Computed values

At the r2SCAN level, V2MoO8 [Cmm2] (+2% uniaxial strain along [001], other dimensions held) shows a calculated smallest direct gap of 1.771 eV.

At the AM05 level, Mg$_{2}$AgInSe$_{4}$ [#121] (P = 4 GPa) shows a calculated smallest direct gap of 1.375 eV.

According to HSE06, AgGaSO5 [C2/c] (on the lattice of AgInSO5) has a calculated smallest direct gap of 3.196 eV.

At the GW (G₀W₀@PBE) level, KH [Fm-3m] shows a calculated smallest direct gap of 6.092 eV.

At the HSE06 level, RbScS$_{2}$ [#194] shows a calculated smallest direct gap of 3.726 eV and a hole mass (harmonic mean over directions) of 0.585 m_e.

According to GLLB-SC, ordered Hg$_{0.25}$Zn$_{0.75}$S [#156] (under biaxial strain of +2% in the (0001) plane) has a calculated smallest direct gap of 1.911 eV.

According to RS-DDH, Ga$_{5}$AlP$_{5}$As [#156] has a calculated smallest direct gap of 1.750 eV.

At the HSE06 level, BaI$_{2}$O$_{6}$ [#15] shows a calculated smallest direct gap of 5.185 eV.

According to AM05, ordered Ga$_{0.6}$Al$_{0.4}$P$_{0.2}$As$_{0.8}$ [#160] has a calculated smallest direct gap of 1.092 eV.

At the PBEsol level, LuCuO2 [R-3m] (+2% biaxial strain in the (10-10) plane, other dimensions held) shows a calculated smallest direct gap of 2.703 eV.

According to DD-RSH-CAM+SOC, ordered In$_{0.75}$Ga$_{0.25}$Se$_{0.5}$S$_{0.5}$ [#160] has a calculated smallest direct gap of 1.756 eV.

According to DD-PBE0+SOC, Rb3AsO4 [P63] has a calculated smallest direct gap of 6.730 eV.

At the HSE06 level, 2H-CuAlO$_{2}$ [#194] shows a calculated smallest direct gap of 3.951 eV.

At the mBJ level, ordered Mg$_{0.25}$Hg$_{0.5}$Zn$_{0.25}$Te [#115] shows a calculated smallest direct gap of 1.165 eV.

At the HISS level, ZrCl$_{4}$ [#121] (P = 8 GPa) shows a calculated smallest direct gap of 5.756 eV.

At the HSE06+D3(BJ) level, GaPSiSe [#156] (constrained to the GaPSiS lattice) shows a calculated smallest direct gap of 2.668 eV.

At the r2SCAN0 level, AlSbO$_{4}$ [#65] shows a calculated smallest direct gap of 4.951 eV.

According to DD-PBE0, Cs$_{3}$SO$_{4}$H [#215] (uniaxial strain ∥ [111]: +1%) has a calculated smallest direct gap of 5.800 eV.

At the HSE06 level, the (100) facet of InGa$_{2}$N$_{2}$As [#44] (5.2 Å thin film) (remark: doubtful) shows a calculated smallest direct gap of 0.295 eV.

At the LDA level, Cs$_{2}$PdSb$_{2}$ [#63] shows a calculated smallest direct gap of 1.071 eV.

At the LDA level, Na$_{2}$AgTlF$_{6}$ [#146] (P = 2.5 GPa) shows a calculated smallest direct gap of 0.942 eV.

At the B1WC level, Sc2GaN3 [Pmmn] shows a calculated smallest direct gap of 1.831 eV.

At the r2SCAN level, ordered In$_{0.2}$Al$_{0.8}$As$_{0.2}$Sb$_{0.8}$ [#160] shows a calculated smallest direct gap of 0.303 eV.

According to HISS, CO2 [R-3c] has a calculated smallest direct gap of 9.594 eV.

According to r2SCANh, Ga$_{4}$Al$_{2}$Sb$_{3}$As$_{3}$ [#115] has a calculated smallest direct gap of 1.060 eV.

According to HSE06, Cu$_{2}$SnS$_{2}$Te [#44] (P = 12 GPa) has a calculated smallest direct gap of 1.318 eV.

According to HSE06, the (110) facet of In$_{2}$SnSe [#122] (9.0 Å thin film) has a calculated smallest direct gap of 1.105 eV.

According to HSE06, CdZn4SSe4 [I-4m2] has a calculated smallest direct gap of 2.151 eV.

At the B1WC level, GeTiO$_{4}$ [#13] (constrained to the GeSiO$_{4}$ lattice) shows a calculated smallest direct gap of 4.562 eV.

According to GW (G₀W₀@r2SCAN), ordered Cd$_{0.5}$Zn$_{0.5}$Se$_{0.75}$Te$_{0.25}$ [#5] has a calculated smallest direct gap of 1.722 eV.

According to HSE06, the (11$\bar{2}$0) facet of Pd$_{2}$TeSe$_{6}$ [#162] (10.1 Å thin film) has a calculated smallest direct gap of 1.057 eV.

According to HSE06+D3(BJ), P$_{2}$Se [#11] (under biaxial strain of -1.5% in the (001) plane) has a calculated smallest direct gap of 0.876 eV, an energy relative to the unstrained cell of 4.840 meV/atom and a mean in-plane stress, positive in tension of -2.626 GPa.